DFT-LDA predicts that elemental tin [P63/mmc, No. 194] has a cell volume of 268.3 Å³ and a number of atoms in the cell of 8.
r2SCAN+rVV10 gives Cu3NpCl8 [P-1, No. 2] a cell volume of 269.9 Å³, a number of atoms in the cell of 12 and a volume per atom of 22.49 Å³.
MACE-MPA-0 (machine-learned potential) predicts that Ba4NiAu [C2/m, No. 12] has a cell volume (12 atoms) of 570.8 Å³.
DFT (PBEsol) predicts that ZrAl2Ga [I4/mmm, No. 139] has a cell volume of 137.7 Å³, a number of atoms in the cell of 8 and a volume per atom of 17.21 Å³.
r2SCAN meta-GGA predicts that ScAgSnS3 [Cmc21, No. 36] has a cell volume (Z = 4) of 543.4 Å³.
r2SCAN meta-GGA gives Mn2Ga5 [P4/mbm, No. 127] a cell volume (Z = 2) of 208.5 Å³ and a volume per atom of 14.89 Å³.
r2SCAN+rVV10 predicts that MgZnS2 [P21/c, No. 14] has a cell volume of 340.5 Å³ and a number of atoms in the cell of 16.
PBE+D3(BJ) predicts that Al4PAs3 [Pmm2, No. 25] has a cell volume of 177.3 Å³, a number of formula units Z of 1 and a volume per atom of 22.16 Å³.
r2SCAN meta-GGA predicts that Ti4Mn3Pd [P4/mmm] (remark: doubtful) has a cell volume of 112.6 Å³, a number of atoms in the cell of 8 and a volume per atom of 14.07 Å³.
r2SCAN meta-GGA gives delta′-niobium(III) nitride [P63/mmc, No. 194] a cell volume (4 atoms) of 42.62 Å³ and a volume per atom of 10.66 Å³.
r2SCAN+U gives K2Mn(SO4)F3 [Pbcn, No. 60] a cell volume of 659.6 Å³ and a number of formula units Z of 4.
SevenNet-l3i5 (machine-learned potential) predicts that In3PAs2 [P3m1, No. 156] has a cell volume of 171.5 Å³ and a number of atoms in the cell of 6.
spline MEAM (force field) predicts that open-framework elemental silicon (Si24) has a cell volume (24 atoms) of 504.2 Å³ and a volume per atom of 21.01 Å³.
r2SCAN meta-GGA predicts that PrGdAg2O4 [P-3m1] has a cell volume (8 atoms) of 145.0 Å³.
r2SCAN meta-GGA gives Sc4P3Se [Cmmm] a cell volume of 306.2 Å³ and a number of formula units Z of 2.
r2SCAN meta-GGA predicts that CuP15 [P21/c] has a cell volume (64 atoms) of 1499 Å³.
r2SCAN+rVV10 gives Zr2N2S [P-3m1, No. 164] a cell volume (5 atoms) of 72.45 Å³.
EAM (force field) predicts that Pt [Fm-3m] has a cell volume of 60.24 Å³ and a number of atoms in the cell of 4.
r2SCAN meta-GGA gives CeNi2As2 [P4/nmm] a cell volume of 165.5 Å³ and a number of formula units Z of 2.
WC gives CaCd2S3 [Cmmm, No. 65] a cell volume (12 atoms) of 284.1 Å³.
r2SCAN+rVV10 predicts that FeCo3Ru4Ni6 [Pm] has a cell volume (Z = 1) of 163.5 Å³.
r2SCAN meta-GGA gives LiPd2Ag2 [P63/mmc, No. 194] a cell volume (Z = 2) of 153.6 Å³ and a volume per atom of 15.36 Å³.
HSE06+D3 predicts that beryllium monosulfide [P-3m1, No. 164] has a cell volume (Z = 2) of 63.12 Å³.
r2SCAN meta-GGA gives LiWSbO6 [Pbcn, No. 60] a cell volume (Z = 4) of 398.5 Å³.
rev-vdW-DF2 predicts that Si(CN2)2 [Pn-3m] has a cell volume of 297.6 Å³, a number of atoms in the cell of 14 and a volume per atom of 21.26 Å³.
r2SCAN+rVV10 gives CsAsSO6 [P21/m, No. 11] a cell volume (18 atoms) of 274.9 Å³.
HSE06 hybrid DFT gives MgTi2Rh3 [P4/mmm, No. 123] a cell volume (Z = 1) of 88.35 Å³.
r2SCAN+U gives LiAlW2O8 [Cm, No. 8] a cell volume of 283.2 Å³ and a number of atoms in the cell of 24.
r2SCAN meta-GGA gives WMnNiAl [F-43m, No. 216] a cell volume (16 atoms) of 201.5 Å³.
rev-vdW-DF2 predicts that W2Ta2SeTe7 [Pm] has a cell volume of 306.2 Å³ and a number of formula units Z of 1.
DFT (PBEsol) gives KO2Cl [C2/c, No. 15] a cell volume of 331.3 Å³, a number of atoms in the cell of 16 and a volume per atom of 20.71 Å³.
r2SCAN+SOC gives BaCu3Si [R3m, No. 160] a cell volume (hexagonal axes) of 292.0 Å³, a number of formula units Z of 3 and a volume per atom of 19.47 Å³.